| formula | space group | functional | bulk modulus B0 [GPa] |
|---|---|---|---|
| C12H11IN2S | Cc | r²SCAN+rVV10 | 12 |
| NiSnSbO6 | C2/c | r²SCAN+U | 145 |
| Ni10Si3O16 | R-3m | r2SCAN meta-GGA | 210 |
| Cs2RbTlF4 | P2/m | vdW-DF2 | 28 |